First-principles data

At the DFT-PBEsol level, ZB InP shows a hole mass (harmonic mean over directions) of 0.111 m_e, a shear modulus (Hill average) of 32.27 GPa, a Young's modulus (Hill average) of 83.43 GPa, an elastic constant C11 of 94.84 GPa and an elastic constant C12 of 53.17 GPa. Experimentally, InP (F-43m) has a hole mass of 0.4 m_e (298 K), a shear modulus of 34 GPa, a Young's modulus of 95 GPa (polycrystal), a C11 of 102.2 GPa (single crystal, 298 K) and a C12 of 57.6 GPa (cubic ZnS structure).

At the r2SCAN+rVV10 level, NaZnP (P63/mmc) shows a lowest optical vibration of 68 cm⁻¹, a highest vibration at Γ, with the longitudinal shift of 395 cm⁻¹ and a frequency of Na in step with its own copies of 153 cm⁻¹.

At the DFT-HSE06 level, Ba<sub>2</sub>HfSnO<sub>6</sub> (P4/mmm) shows a calculated band gap of 5.17 eV.

At the DFT-r2SCAN level, CoMnS2 (Pmc21) shows a density of 3.76 g/cm³, an energy above competing phases of 24 meV/atom and a cohesive energy of 4.26 eV/atom.

At the PET-OMat-S+D3(BJ) (machine-learned potential) level, wurtzite BP (pressure: 6 GPa) shows a lowest optical phonon at the zone centre (negative if imaginary) of 203.3 cm⁻¹, a mean lattice thermal conductivity at 300 K of 524.3 W/(m K), a lattice thermal conductivity across the c axis at 300 K of 558.1 W/(m K), a lattice thermal conductivity along the c axis at 300 K of 456.9 W/(m K) and a mean lattice thermal conductivity at 300 K with a single isotope of each element of 586.8 W/(m K). Experimentally, BP (F-43m) at ambient pressure has a thermal conductivity of 490 W/(m K). Experimentally, BP (zincblende, F-43m) at ambient pressure has a thermal conductivity of 4.6 W/(cm K).

At the DFT-r2SCAN level, Cr<sub>2</sub>NH (P6<sub>3</sub>/mmc) shows a shear modulus of 211 GPa and a Young's modulus of 483 GPa.

At the phonons alone in r2SCAN, at 300 K level, ScBi (P63/mmc) shows a mean free path of electrons at 300 K in r2SCAN of 26.3 nm.

At the r2SCAN+rVV10 level, Mn(NH3)S (P-1) shows a lead of parallel spins over the best other order of -239 meV per magnetic atom.

At the HSEsol level, BaMgS<sub>2</sub> (I-42d) shows a volume of 26.1 Å³ per atom.

According to DFT-r2SCAN, KTcO(AsO<sub>4</sub>) (C2/c) has a volume of 13.3 Å³ per atom.

At the PBE+D3(BJ) level, a 2D sheet of Ge<sub>2</sub>CO<sub>2</sub> (I-4m2) (1-layer) shows a cleavage energy of 0.37 J/m².

At the DFT-r2SCAN level, W<sub>4</sub>CrSiB<sub>2</sub> (I4/mcm) shows a density of 14.37 g/cm³, an energy above competing phases of -33 meV/atom, a cohesive energy of 6.88 eV/atom and a states at Fermi level of 0.49 per eV per atom.